MnSb [P63/mmc] / GGA-PBEsol / magnetic moment 2.85 μB per formula unit
Cs2CuMnF6 [P4_2/mnm] / r2SCAN+U / magnetic moment 4.0 μB per formula unit
TiMnFePt [F-43m] / AM05 (remark: another spin order may be lower) / magnetic moment 4.93 μB per formula unit
As2V2O7 [P21/c] / r²SCAN / magnetic moment 0.00 μB per formula unit
KRuO3 [R-3] / GGA-PBE / magnetic moment 0.00 μB per formula unit
Ni3Cu2 [R-3m] / r²SCAN / magnetic moment 1.73 μB per formula unit
In2AlIrS6 [R3] / r2SCANh / magnetic moment 0.00 μB per formula unit
Pd3Fe2Ge4O14 [P321] / r²SCAN (remark: another spin order may be lower) / magnetic moment 4.00 μB per formula unit
TiAu2 [I4/mmm] / GGA-PBEsol / magnetic moment 0.29 μB per formula unit
Li6MgGa2 [P-3m1] / r2SCAN+rVV10 / magnetic moment 0.00 μB per formula unit
Sr2MnSi2O7 melilite / HSE06 / magnetic moment 0.00 μB per formula unit
LiDyPd6O8 [Pm-3] / r²SCAN (remark: 4f moments left out) / magnetic moment 0.00 μB per formula unit
Ir2Se2BrCl [P2/m] / r2SCAN+rVV10 / magnetic moment 0.00 μB per formula unit
In7AlP8 [F-43m] / r2SCAN+rVV10 / magnetic moment 0.00 μB per formula unit
K2PtSe2 [Immm] / r2SCAN+rVV10 / magnetic moment 0.00 μB per formula unit
Cu2VO4(OH) [P2_12_12_1] / r²SCAN / magnetic moment 0.00 μB per formula unit
BaRhSn [P4/nmm] / r²SCAN / magnetic moment 0.00 μB per formula unit
CrMnAs2 [Pmn2_1] / HSEsol (remark: doubtful: it relaxed to a cell whose proportions differ from the given one's by over 8%) / magnetic moment 6.98 μB per formula unit
KYPd2As2 [P63/mmc] / r²SCAN / magnetic moment 0.00 μB per formula unit
Zn2VN3 [Cmc2_1] / LDA / magnetic moment 0.00 μB per formula unit
YCo2Ni2Sn [Cmmm] / r2SCAN+rVV10 (remark: another spin order may be lower) / magnetic moment 4.16 μB per formula unit
LiV2O4 [P2/m] / GGA-PBEsol / magnetic moment 2.94 μB per formula unit
C6H4BO2Br [C2/c] / r2SCAN+rVV10 / magnetic moment 0.00 μB per formula unit
BaGa2Se4 [Cccm] / GGA-PBE / magnetic moment 0.00 μB per formula unit
InMnGaF6 [P312] / MS2 / magnetic moment 5.00 μB per formula unit
NaAgGa2Al8S16 [I-4m2] / HSE06 / magnetic moment 0.00 μB per formula unit
RaBiO2I [Cmcm] / r2SCAN+rVV10 / magnetic moment 0.00 μB per formula unit
Pb2MnWO6 [Fm-3m] / BLYP (remark: other calculations of this phase find no net moment) / magnetic moment 4.77 μB per formula unit
Sc2ZrO5 [Cmc2_1] / r²SCAN / magnetic moment 0.00 μB per formula unit
Sr2Mo2N5 [Pmm2] / r²SCAN / magnetic moment 0.00 μB per formula unit
VTi2Se6 [R-3] / rVV10 (remark: another spin order may be lower) / magnetic moment 1.21 μB per formula unit
Zn2BeIn4Te9 [C2] / r2SCAN+rVV10 / magnetic moment 0.00 μB per formula unit